Calculated properties

| Compound | Symmetry | Method | Result |
|---|---|---|---|
| PbSnBi2 | P3m1 | DFT-PBE | conventional cell volume 154.9 Å³; number of atoms in the cell 4 |
| MoPt3 | Pmmn | optPBE-vdW | conventional cell volume (8 atoms) 125.6 Å³ |
| CsNaV2O6 | C2/c | DFT-r2SCAN | conventional cell volume 668.4 Å³; number of atoms in the cell 40 |
| Ni3HgN | Pm-3m | DFT-r2SCAN | conventional cell volume (Z = 1) 56.40 Å³ |
| Ca2LaTaO6 | R-3 | MACE-MPA-0 (machine-learned potential) | conventional cell volume (hexagonal axes, 30 atoms) 444.3 Å³; volume per atom 14.81 Å³ |
| FrOsF6 | R-3m | DFT-PBEsol | conventional cell volume (hexagonal axes) 473.7 Å³; number of atoms in the cell 24; volume per atom 19.74 Å³ |
| Pd2Au | I4/mmm | DFT-r2SCAN | conventional cell volume 94.54 Å³; number of atoms in the cell 6 |
| Zn2CdHgSe4 | I-42m | DFT-HSE06 | conventional cell volume (16 atoms) 417.2 Å³ |